Computed values

PET-OMAD-S (machine-learned potential) gives hexagonal ReSeO₆ (P6/mmm) a cell volume of 340.0 Å³ and a number of atoms in the cell of 24.